Computed values

Q: What does N12-SX give for Zr substituting for Zn in zinc-blende ZnSe (space group F-43m) (1 in 16)?
A: The calculated widest gap near the Fermi level is 2.281 eV, the calculated gap between filled and empty levels is 0.156 eV, the net spin moment of the cell is 1.998 μB and the largest spin moment on one atom is 1.173 μB.
Experiment gives undoped ZnSe (zincblende, F-43m) a band gap of 2.7 eV (298 K).

Q: What does r2SCAN give for Sr2Mg4Au3In (space group P-4m2, no. 115)?
A: The colour CIELAB (L*) is 91, the colour CIELAB (a*) is -3, the colour CIELAB (b*) is 8 and the colour CIELAB (C*) is 8.